Calculated properties

DFT-r2SCAN gives Ba2 Mo1 N5 Ta1 in Cmc21 an E_f of -1.01 eV atom⁻¹.
r2SCAN+rVV10 predicts that La4Bi2SbN2 in C2/m has a plasma energy ħω_p of 2.32 eV, an rms band velocity at the Fermi level of 6.48 ×10⁵ m/s, a product of electrical resistivity ρ and carrier mean free path λ of 59.6 ×10⁻¹⁶ Ω m², a minimum unscreened plasma frequency of 0.24 eV, a maximum plasma frequency of 3.96 eV and a product of resistivity and electron mean free path along the most favourable axis of 20.5 ×10⁻¹⁶ Ω m².